We ran DFT-r2SCAN on SrAlGeO3(BO3) [R-3] and found that its cell volume (hexagonal axes) is 686.4 Å³, its number of formula units Z is 6 and its volume per atom is 11.44 Å³.

We ran LAK on TaIr2 [P6422] and found that its cell volume V (Z = 3) is 144.6 Å³.

We ran GFN1-xTB (tight binding) on ordered InP0.5As0.5 [P3m1] and found that its unit cell volume (4 atoms) is 109.0 Å³.

We ran r²SCAN+U on copper metagermanate (CuGeO3) [Pnma] and found that its conventional cell volume is 225.4 Å³ and its number of atoms in the cell is 20.

When Rb2MnSnS4 [I-42m] is calculated with DFT-HSE06, the volume of the unit cell is 441.5 Å³, the number of formula units Z is 2 and the volume per atom is 27.59 Å³.

When AuCuCd4Sn4 [C2] is calculated with MACE-MPA-0 (machine-learned potential), the unit cell volume (20 atoms) is 484.7 Å³.

When Pd7RhSe8 [P-4] is calculated with DFT-r2SCAN, the unit cell volume (Z = 1) is 320.5 Å³.

We ran PBE+D3 on indium trihydroxide (In(OH)3) [R-3] and found that its unit cell volume (hexagonal axes, 84 atoms) is 766.1 Å³ and its volume per atom is 9.120 Å³.

We ran DFT-PBE on Pt2Ge [P63/mmc] and found that its unit cell volume (Z = 2) is 96.14 Å³.

We ran DFT-r2SCAN on LiBaAgSnS4 [I-4] and found that its unit-cell volume is 392.0 Å³, its number of formula units Z is 2 and its volume per atom is 24.50 Å³.

We ran DFT-r2SCAN on diamond (carbon) and found that its unit cell volume is 45.12 Å³, its number of atoms in the cell is 8 and its volume per atom is 5.640 Å³.

We ran r²SCAN+D3(BJ) on Sn3TaTeSe7 [Pm] and found that its volume of the unit cell is 322.2 Å³, its number of formula units Z is 1 and its volume per atom is 26.85 Å³.